Within PBEsol, Cs<sub>2</sub>LiSb (F-43m, no. 216) (remark: doubtful) is found to have a mean electronic dielectric constant ε<sub>∞</sub> of 8.896 and a n<sub>∞</sub> (orientational average) of 2.983.